According to r2SCAN, ErRu2Sn (space group I4/mmm) (remark: another spin order may be lower) has a total magnetic moment of 3.38 μB per formula unit. At the r2SCAN+U+rVV10 level, InCrCl4 (space group C2/c) shows a total magnetic moment of 3.0 μB per formula unit. According to r2SCAN+rVV10, CsNSe2W (space group Pbcm) has a total magnetic moment of 0.00 μB per formula unit. At the r2SCAN+U level, FeAuF6 (space group Fm-3m) shows a total magnetic moment of 3.00 μB per formula unit. At the SCAN0 level, BaIrO6Ta (space group P312) (remark: another spin order may be lower) shows a total magnetic moment of 2.00 μB per formula unit. According to LDA, CN4Ti5 (space group P-6m2) has a total magnetic moment of 0.00 μB per formula unit. At the r2SCAN level, Ba5Ca (space group P6_3/mmc) shows a total magnetic moment of 0.33 μB per formula unit. At the r2SCAN level, CoTiZn2 (space group F-43m) shows a total magnetic moment of 0.00 μB per formula unit. At the PBEsol level, Co5NiRu (space group R3m) (remark: another spin order may be lower) shows a total magnetic moment of 8.18 μB per formula unit. According to PBEsol+U, MnO7Sb2Zn (space group C2) (remark: another spin order may be lower) has a total magnetic moment of 5.00 μB per formula unit. According to r2SCAN+rVV10, FTl (space group Pbcm) has a total magnetic moment of 0.00 μB per formula unit. At the PBE level, Cl6VZr (space group Fm-3m) (remark: not the ground state) shows a total magnetic moment of 3.00 μB per formula unit.